Task: estimate the DFT-r2SCAN result for ErNa3O8V2 [P2_1/c].
Answer: position of the strongest infrared absorption band 758 cm⁻¹, infrared intensity I_IR of the strongest IR-active phonon 2043 km/mol, total intensity of the IR-active modes 9588 km/mol and ω_LO,max 969 cm⁻¹

Q: What does r2SCAN+U+rVV10 and HSE06 give for CsMnI3 [P63/mmc]?
A: The position of the strongest infrared absorption band is 158 cm⁻¹, the infrared intensity I_IR of the strongest IR-active phonon is 187 km/mol, the total intensity of the IR-active modes is 440 km/mol and the ω_LO,max is 179 cm⁻¹.

Task: estimate the r2SCAN+rVV10 and r2SCAN result for Ca5Se6Sr [C2/m].
Answer: position of the strongest infrared absorption band 179 cm⁻¹, infrared intensity I_IR of the strongest IR-active phonon 966 km/mol, total intensity of the IR-active modes 3376 km/mol and ω_LO,max 264 cm⁻¹

Task: estimate the r2SCAN+rVV10 and r2SCAN result for AgGaSe4Sn [I-4].
Answer: position of the strongest infrared absorption band 230 cm⁻¹, infrared intensity I_IR of the strongest IR-active phonon 514 km/mol, total intensity of the IR-active modes 1095 km/mol and ω_LO,max 264 cm⁻¹